DFT results

Task: estimate the r2SCAN+rVV10 result for RbSbOSe (space group No. 9).
Answer: Bader partial charge averaged over Rb sites 0.83 e, Bader partial charge averaged over Sb sites 1.46 e, Bader partial charge averaged over O sites -1.29 e and Bader partial charge averaged over Se sites -0.99 e

Task: estimate the DFT (r2SCAN) result for PrOs₂B₂ (space group No. 70).
Answer: Bader partial charge averaged over Pr sites 1.66 e, Bader partial charge averaged over Os sites -0.57 e and Bader partial charge averaged over B sites -0.26 e

Q: What does DFT (r2SCAN) give for Cs₄SrPb₃F₁₂ (space group No. 229)?
A: The Bader partial charge averaged over Cs sites is 0.92 e, the Bader partial charge averaged over Sr sites is 1.69 e, the Bader partial charge averaged over Pb sites is 1.58 e and the Bader partial charge averaged over F sites is -0.84 e.

Task: estimate the r2SCAN+U result for KLuCoO₃ (space group No. 63).
Answer: Bader partial charge averaged over K sites 0.86 e, Bader partial charge averaged over Lu sites 2.14 e, Bader partial charge averaged over Co sites 1.16 e and Bader partial charge averaged over O sites -1.39 e

Q: What does DFT (r2SCAN) give for Ca2CuO2Br (space group R-3m)?
A: The Bader partial charge averaged over Ca sites is 1.56 e, the Bader partial charge averaged over Cu sites is 0.45 e, the Bader partial charge averaged over O sites is -1.38 e and the Bader partial charge averaged over Br sites is -0.81 e.

Task: estimate the DFT (r2SCAN) result for La₂Ir₂Al₃ (space group No. 12).
Answer: Bader partial charge averaged over La sites 1.36 e, Bader partial charge averaged over Ir sites -3.38 e and Bader partial charge averaged over Al sites 1.35 e

Task: estimate the DFT (r2SCAN) result for Np₂MnIr₃ (space group No. 166).
Answer: Bader partial charge averaged over Np sites 1.33 e, Bader partial charge averaged over Mn sites 0.61 e and Bader partial charge averaged over Ir sites -1.09 e

Q: What does DFT (r2SCAN) give for BaSm₂FeS₅ (space group No. 140)?
A: The Bader partial charge averaged over Ba sites is 1.52 e, the Bader partial charge averaged over Sm sites is 1.92 e, the Bader partial charge averaged over Fe sites is 1.03 e and the Bader partial charge averaged over S sites is -1.28 e.